compound	symmetry	case	functional	remark	result
Fe₂MoB₄	No. 71	under biaxial strain of +1.5% in the (100) plane	DFT (LDA)	-	density of states within about 0.2 eV of the Fermi level 0.544 states/eV per atom; spin polarisation near the Fermi level -57.69 %; largest spin moment on one atom 0.716 μB
AlCuRh₂	No. 25	-	PW91	-	density of states within about 0.2 eV of the Fermi level 0.549 states/eV per atom; mean Fermi velocity 4.557 10⁵ m/s
Pd₃Mo	No. 139	-	DFT (r2SCAN)	-	density of states within about 0.2 eV of the Fermi level 0.711 states/eV per atom; mean Fermi velocity 4.005 10⁵ m/s; shear modulus (Hill average) 95.09 GPa; Young's modulus (Hill average) 250.9 GPa; elastic constant C11 311.2 GPa; elastic constant C12 207.4 GPa
SnNiAu	-	(001)-oriented slab, ~12 Å thick, outermost Sn replaced by Pb	AM05	doubtful	density of states within about 0.2 eV of the Fermi level 0.651 states/eV per atom